CaMgZn2Al2 [P-3m1, No. 164] was studied in PBEsol+D3(BJ), where its cell volume V equals 110.9 Å³, its number of formula units Z equals 1 and its volume per atom equals 18.48 Å³.
Ti2CIn [P6_3/mmc, No. 194] was studied in GGA-PBEsol, where its cell volume V equals 117.4 Å³ and its number of formula units Z equals 2.
fcc Co was studied in r²SCAN, where its unit-cell volume equals 43.60 Å³, its number of atoms in the cell equals 4 and its volume per atom equals 10.90 Å³.
Within r²SCAN, Mn2CoSn3 [Cmmm, No. 65] is found to have a conventional cell volume of 231.1 Å³ and a number of formula units Z of 2.